* GeAsSe in Pnna, at 600 K: r²SCAN+rVV10 median vg of heat-carrying phonons along the κ_max direction 1.6 km s⁻¹, τ_median of heat carriers along the axis of largest κ 11 ps
* rhombohedral K₂MgO₆Se₂ in R3̄m, rhombohedral, at 300 K: r²SCAN median velocity of phonons carrying heat along the worst-conducting direction 2.1 km s⁻¹, median relaxation time of heat-carrying phonons along the lowest-κ direction 3.4 ps
* monoclinic BaNa₂O₆Si₂ in P2₁, monoclinic, at 300 K: r²SCAN median vg of heat-carrying phonons along the κ_max direction 2.0 km s⁻¹, τ_median of heat carriers along the axis of largest κ 1.5 ps
* monoclinic Ag₂MgP₂S₆ in C2/c, monoclinic, at 300 K: r²SCAN+rVV10 median vg of heat-carrying phonons along the κ_max direction 1.8 km s⁻¹, τ_median of heat carriers along the axis of largest κ 14 ps
* 1T-ZrTe2 in P-3m1, at 300 K: r²SCAN+rVV10 median velocity of phonons carrying heat along the worst-conducting direction 1.0 km s⁻¹, median relaxation time of heat-carrying phonons along the lowest-κ direction 52 ps
* BaMn2FeSi2O9 in C2, at 300 K: r²SCAN+U median vg of heat-carrying phonons along the κ_max direction 2.1 km s⁻¹, τ_median of heat carriers along the axis of largest κ 1.4 ps
* orthorhombic SrCaZnP₂ (strontium calcium zinc phosphide) in Cmc2₁, orthorhombic, at 600 K: r²SCAN median velocity of phonons carrying heat along the worst-conducting direction 1.8 km s⁻¹, median relaxation time of heat-carrying phonons along the lowest-κ direction 5.3 ps
* orthorhombic HfTe₅ (hafnium pentatelluride) in Cmcm, orthorhombic, at 600 K: r²SCAN+rVV10 median velocity of phonons carrying heat along the worst-conducting direction 1.4 km s⁻¹, median relaxation time of heat-carrying phonons along the lowest-κ direction 35 ps
* triclinic B₄CaF₂O₆ in P1̄, triclinic, at 300 K: r²SCAN median velocity of phonons carrying heat along the worst-conducting direction 1.7 km s⁻¹
* alpha-V2O5 in Pmmn, at 300 K: r²SCAN+rVV10 median vg of heat-carrying phonons along the κ_max direction 3.1 km s⁻¹, τ_median of heat carriers along the axis of largest κ 5.0 ps
* tetragonal PrOI (praseodymium oxyiodide) in P4/nmm, tetragonal, at 600 K: r²SCAN+rVV10 median vg of heat-carrying phonons along the κ_max direction 1.8 km s⁻¹, τ_median of heat carriers along the axis of largest κ 5.9 ps
* NaCuC2 in P4/mmm, at 300 K: r²SCAN thermal-conductivity-weighted median phonon group velocity 9.0 km s⁻¹
* monoclinic B₂Mg₃O₈Pt in C2/m, monoclinic, at 600 K: r²SCAN median vg of heat-carrying phonons along the κ_max direction 3.1 km s⁻¹, τ_median of heat carriers along the axis of largest κ 5.6 ps
* YAlSe3 in Pm, at 300 K: r²SCAN+rVV10 median vg of heat-carrying phonons along the κ_max direction 1.4 km s⁻¹, τ_median of heat carriers along the axis of largest κ 5.1 ps
* monoclinic La₂Br₅ (lanthanum bromide) in P2₁/m, monoclinic, at 600 K: r²SCAN+rVV10 median velocity of phonons carrying heat along the worst-conducting direction 1.0 km s⁻¹, median relaxation time of heat-carrying phonons along the lowest-κ direction 7.2 ps
* trigonal AgCoRhF₆ (silver cobalt rhodium fluoride) in P312, trigonal, at 600 K: r²SCAN+U median vg of heat-carrying phonons along the κ_max direction 1.4 km s⁻¹, τ_median of heat carriers along the axis of largest κ 1.9 ps
* trigonal MgO₆PtTe in P3̄1c, trigonal, at 600 K: r²SCAN median vg of heat-carrying phonons along the κ_max direction 2.4 km s⁻¹, τ_median of heat carriers along the axis of largest κ 7.3 ps
* triclinic Pd₂CrO₆ (palladium chromium oxide) in P1̄, triclinic, at 600 K: r²SCAN+rVV10 median velocity of phonons carrying heat along the worst-conducting direction 1.6 km s⁻¹, median relaxation time of heat-carrying phonons along the lowest-κ direction 14 ps
* SrMo2O4(AsO4)2 in P21/c, at 600 K: r²SCAN median vg of heat-carrying phonons along the κ_max direction 1.6 km s⁻¹, τ_median of heat carriers along the axis of largest κ 0.82 ps
* LaP5O14 in P21/c, at 300 K: r²SCAN median vg of heat-carrying phonons along the κ_max direction 2.2 km s⁻¹
* monoclinic MnCrF₅ (manganese chromium fluoride) in C2/c, monoclinic, at 300 K: r²SCAN+U median velocity of phonons carrying heat along the worst-conducting direction 1.8 km s⁻¹, median relaxation time of heat-carrying phonons along the lowest-κ direction 0.80 ps
* Ta2O5 in Pmmn, at 300 K: r²SCAN median velocity of phonons carrying heat along the worst-conducting direction 2.5 km s⁻¹, median relaxation time of heat-carrying phonons along the lowest-κ direction 4.3 ps
* trigonal B₂BaBe₂F₂O₆Zn in P3̄, trigonal, at 600 K: r²SCAN median velocity of phonons carrying heat along the worst-conducting direction 1.8 km s⁻¹, median relaxation time of heat-carrying phonons along the lowest-κ direction 3.1 ps
* In2CrTiF8 in P-1, at 300 K: r²SCAN+U+rVV10 median vg of heat-carrying phonons along the κ_max direction 1.8 km s⁻¹, τ_median of heat carriers along the axis of largest κ 0.61 ps